DFT results

LaCuNb2O7Br [P4/mmm]; r2SCAN meta-GGA; conduction-band density-of-states effective mass: 2.3 m_e; CB effective density of states at 300 K: 9e+19 per cm³; energy of the next same-spin conduction band above the lowest conduction band: 1.64 eV; hole effective mass mh*: 0.81 m_e; density of states effective mass of holes: 2.4 m_e; effective density of states at the valence band edge at 300 K: 9.5e+19 per cm³
BaZr(PO4)2 [P-3]; r2SCAN meta-GGA; conduction-band density-of-states effective mass: 5.4 m_e; CB effective density of states at 300 K: 3.2e+20 per cm³; ΔE to next CB: 0.04 eV; hole effective mass mh*: 6.5 m_e; density of states effective mass of holes: 14 m_e; effective density of states at the valence band edge at 300 K: 1.3e+21 per cm³
Ba5V5O14 [C2]; r2SCAN+U; conduction-band density-of-states effective mass: 4.9 m_e; CB effective density of states at 300 K: 2.7e+20 per cm³; energy of the next same-spin conduction band above the lowest conduction band: 0.19 eV; absolute energy difference between the majority- and minority-spin conduction band edges: 0.42 eV; hole effective mass mh*: 2.9 m_e; density of states effective mass of holes: 2.1 m_e
Cs2TlCl3 [R-3c]; r2SCAN+rVV10; conduction-band density-of-states effective mass: 3.4 m_e; CB effective density of states at 300 K: 1.6e+20 per cm³; ΔE to next CB: 0.00 eV; hole effective mass mh*: 0.81 m_e; density of states effective mass of holes: 0.78 m_e; effective density of states at the valence band edge at 300 K: 1.7e+19 per cm³
YCl3 [P-31c]; r2SCAN+rVV10; conduction-band density-of-states effective mass: 6.6 m_e; CB effective density of states at 300 K: 4.2e+20 per cm³; ΔE to next CB: 0.00 eV; hole effective mass mh*: 1.9 m_e; density of states effective mass of holes: 2.8 m_e; effective density of states at the valence band edge at 300 K: 1.1e+20 per cm³
Na2CaPuSe4 [P2/m]; r2SCAN+rVV10; conduction-band density-of-states effective mass: 14 m_e; CB effective density of states at 300 K: 1.4e+21 per cm³; energy of the next same-spin conduction band above the lowest conduction band: 0.02 eV; hole effective mass mh*: 3.2 m_e; density of states effective mass of holes: 3.4 m_e; effective density of states at the valence band edge at 300 K: 1.6e+20 per cm³
Na2NiCoF8 [Cmmm]; r2SCAN+U; conduction-band density-of-states effective mass: 18 m_e; CB effective density of states at 300 K: 1.9e+21 per cm³; energy of the next same-spin conduction band above the lowest conduction band: 0.68 eV; hole effective mass mh*: 12 m_e; density of states effective mass of holes: 16 m_e; effective density of states at the valence band edge at 300 K: 1.6e+21 per cm³
half-Heusler DyNiBi; r2SCAN meta-GGA; conduction-band density-of-states effective mass: 2.7 m_e; CB effective density of states at 300 K: 1.1e+20 per cm³; ΔE to next CB: 1.97 eV; hole effective mass mh*: 0.28 m_e; density of states effective mass of holes: 0.84 m_e; effective density of states at the valence band edge at 300 K: 1.9e+19 per cm³
LaAg2O4 [C2/c]; r2SCAN meta-GGA; conduction-band density-of-states effective mass: 3.8 m_e; CB effective density of states at 300 K: 1.9e+20 per cm³; energy of the next same-spin conduction band above the lowest conduction band: 0.12 eV; hole effective mass mh*: 13 m_e; density of states effective mass of holes: 14 m_e; effective density of states at the valence band edge at 300 K: 1.4e+21 per cm³
CuNb2O6 [C2]; r2SCAN meta-GGA; conduction-band density-of-states effective mass: 8.7 m_e; CB effective density of states at 300 K: 6.4e+20 per cm³; energy of the next same-spin conduction band above the lowest conduction band: 0.02 eV; absolute energy difference between the majority- and minority-spin conduction band edges: 1.27 eV; hole effective mass mh*: 9.0 m_e; density of states effective mass of holes: 5.8 m_e
AlVO4-type AlPO4; r2SCAN meta-GGA; conduction-band density-of-states effective mass: 0.50 m_e; CB effective density of states at 300 K: 8.8e+18 per cm³; ΔE to next CB: 1.74 eV; hole effective mass mh*: 10 m_e; density of states effective mass of holes: 11 m_e; effective density of states at the valence band edge at 300 K: 8.9e+20 per cm³
Tl3CuMn2Cl9 [C2/m]; r2SCAN+U; conduction-band density-of-states effective mass: 0.87 m_e; CB effective density of states at 300 K: 2.1e+19 per cm³; energy of the next same-spin conduction band above the lowest conduction band: 3.41 eV; hole effective mass mh*: 1.5 m_e; density of states effective mass of holes: 2.9 m_e; effective density of states at the valence band edge at 300 K: 1.2e+20 per cm³